Simulation summary

r²SCAN+rVV10 with HSE06 band edges run on YCuS2 (001) (Pnma)/BaS3 (101) (P-42_1m) finished: E_v(YCuS2) - E_v(BaS3) = -0.69 eV, E_c(YCuS2) - E_c(BaS3) = -0.49 eV